Cu2CdSnTe3S (space group Cm), vacancy on the Cd sublattice (V(Cd)); r²SCAN+rVV10 with HSE06 band edges; charge-state transition level (1-/0) referenced to the VBM: 0.03 eV; charge-state transition level (1-/0) under the CBM: 0.69 eV; charge-state transition level (2-/1-) referenced to the VBM: 0.13 eV; charge-state transition level (2-/1-) under the CBM: 0.60 eV
CaF2 (space group Fm-3m), La on Ca's site next to O on F's site; r²SCAN (remark: the host may rearrange around La_Ca–O_F(-2)); charge-state transition level (2-/0) referenced to the VBM: 8.11 eV
ZrO2 (space group P42/nmc), Cu on Zr's site; HSE06 (remark: further charges may be stable); charge-state transition level (1+/2+) referenced to the VBM: 1.21 eV; charge-state transition level (1+/2+) under the CBM: 4.51 eV; charge-state transition level (2-/1+) referenced to the VBM: 1.53 eV; charge-state transition level (2-/1+) under the CBM: 4.19 eV; charge-state transition level (3-/2-) referenced to the VBM: 3.83 eV; charge-state transition level (3-/2-) under the CBM: 1.88 eV
alpha-Al2O3 (space group R-3c), C on Al's site next to N on O's site; PBE0 (remark: C_Al–N_O(+4) has rearranged away from the named sites); charge-state transition level (0/4+) referenced to the VBM: 1.90 eV